Task: estimate the r2SCAN meta-GGA result for the Y-Pd-Cu compound Y2PdCu2 in C2/m.
Answer: states at the Fermi level 0.62 per eV per atom

Q: What does r2SCAN shifted to the HSE06 gap give for Y3(SeO3)4F in P63?
A: The refractive index at 589 nm (across c) is 1.80 and the refractive index at 589 nm (along c) is 1.83.

Q: What does r2SCAN+rVV10 give for Y4RuSe2 (yttrium ruthenium selenide) in Cmcm?
A: The states at the Fermi level is 0.61 per eV per atom.

Q: What does HSE06 hybrid DFT give for Li3AuS2 in Ibam?
A: The electronic permittivity is 4.89, the refractive index is 2.21, the birefringence is 0.068, the reflectance below the gap is 0.142 and the electronic polarisability is 13.8 Å³ per formula unit.

Task: estimate the SevenNet-0 (machine-learned potential) result for Ti2Fe2Ni2GaAl in P-4m2.
Answer: formation energy -0.57 eV per atom

Task: estimate the r2SCAN+rVV10 result for MgCdSeS in R3m (remark: without LO-TO splitting).
Answer: highest zone-center phonon frequency 313 cm⁻¹

Q: What does r2SCAN meta-GGA give for Ba2Ti3O8 (barium titanium oxide) in C2/m?
A: The mean Bader charge (Ba) is 1.62 e, the mean Bader charge (Ti) is 2.32 e and the mean Bader charge (O) is -1.27 e.

Q: What does r2SCAN meta-GGA give for a (110) slab of Mg-Zn-Ga compound Mg4ZnGa in P4/mmm (4.6 Å film)?
A: The mean distance to the nearest neighbour is 2.746 Å, the distance between the film's outermost nuclei is 2.660 Å and the shortest distance between two atoms is 2.677 Å.

Q: What does PET-OMAD-S (machine-learned potential) give for Cd3HgS2Te2 in R3m?
A: The lowest optical phonon at the zone centre (negative if imaginary) is 16.55 cm⁻¹.

Q: What does HSE06 hybrid DFT give for Pb4Zr3TiO12 (lead zirconium titanium oxide) in Pm (remark: with spin-orbit coupling)?
A: The energy above competing phases is 51 meV/atom.

Q: What does Boltzmann equation in PET-MAD, on a structure that the potential relaxed and DFT didn't give for Sn2GeTeSe2 in Pnma (temperature: 300)?
A: The share of the lattice thermal conductivity that is tunnelling between modes at 300 K by the Boltzmann equation in a learned potential is 7.72 %, the share of the heat-carrying phonons' scattering that is by four-phonon collisions at 300 K by the Boltzmann equation in a learned potential is 12.8 %, the free path beyond which half of the heat is carried at 300 K by the Boltzmann equation in a learned potential is 18.1 nm, the lattice thermal conductivity along a at 300 K by the Boltzmann equation in a learned potential is 0.44 W/(m K), the lattice thermal conductivity along b at 300 K by the Boltzmann equation in a learned potential is 3.67 W/(m K) and the lattice thermal conductivity along c at 300 K by the Boltzmann equation in a learned potential is 1.07 W/(m K).

Q: What does r2SCAN meta-GGA give for YCuSe2 (yttrium copper selenide) in P1?
A: The mean electron effective mass is 0.60 electron masses.

Q: What does r2SCAN meta-GGA give for the α-CaZn2(PO4)2 (010) surface (O termination above Zn)?
A: The surface energy is 0.53 J/m².

Q: What does r2SCAN meta-GGA give for Ge3Sn in P3m1?
A: The formation energy is 0.07 eV per atom.

Task: estimate the r2SCAN meta-GGA result for the Pd-Au-In compound Pd2AuIn4 in R-3m (remark: metallic, and in good metals electrons carry most of the heat).
Answer: bulk over shear modulus 6.41, longitudinal sound speed 3.35 km/s, transverse sound speed 1.21 km/s, mean sound speed 1.37 km/s, Debye temperature 146 K and minimum lattice thermal conductivity 0.41 W/(m K)

Q: What does r2SCAN meta-GGA give for TiTa2C2 (titanium tantalum carbide) in C2/c?
A: The volume is 12.7 Å³ per atom.

Q: What does r2SCAN meta-GGA give for the Ti-Ni-Al compound Ti2Ni3Al in P4/mmm?
A: The interband ε2 (3 eV) is 18 and the interband ε2 (5 eV) is 8.3.

Q: What does r2SCAN+D3(BJ) give for Zr3TiTe8 in R-3m?
A: The formation energy is -0.98 eV per atom.

Q: What does r2SCAN meta-GGA give for Zn13Al3 in Amm2?
A: The absorption of a small sphere in water (400 to 700 nm) is 3.6 μm²/μm³ and the absorption of a small sphere in water (700 to 1350 nm) is 1.6 μm²/μm³.

Task: estimate the r2SCAN meta-GGA result for the O 1s core level of MgTa2O6 in P42/mnm (reference: IrO2, in space group 136).
Answer: binding energy from the valence band top 528.34 eV, binding energy shift -1.66 eV, initial state part of the shift -3.24 eV and screening part of the shift 1.57 eV

Task: estimate the r2SCAN meta-GGA result for P vacancy in zinc-blende GaP in F-43m (remark: v_P(-3) can rearrange into a lower defect; v_P can rearrange into a lower defect; a lower state of v_P(-3) may be missing).
Answer: metastable transition level above valence band (-2/-3) 1.73 eV

Task: estimate the HSE06 hybrid DFT result for F on O's site next to Si on Hf's site in HfO2 in Pca21 (remark: some electrons of F_O–Si_Hf(-2) may be the host's own; some electrons of F_O–Si_Hf(-3) may be the host's own).
Answer: transition level above valence band (-2/-3) 5.60 eV and transition level below conduction band (-2/-3) 0.49 eV

Task: estimate the r2SCAN with spin–orbit coupling result for CB electrons in GaAs (gallium arsenide) in P4_2/mnm (remark: The undoped crystal's own electrons and holes change the coefficient by 10 μV/K or more up to 10¹⁸ per cm³ at 900 K, and the second set's often at heavier doping and lower temperature too. Those values hang on the gap, and on giving electrons and holes the same relaxation time. r2SCAN usually makes a gap too narrow. HSE06 gives these bands a gap of 1.24 eV).
Answer: highest power factor over relaxation time (with a coefficient of at least 100 microvolt per K, 300 K) 4.5 ×10¹⁰ W/(m K² s) and highest power factor over relaxation time (with a coefficient of at least 100 microvolt per K, 600 K) 16 ×10¹⁰ W/(m K² s)

Task: estimate the r2SCAN meta-GGA result for SrLuYO4 in P-6.
Answer: volume 14.4 Å³ per atom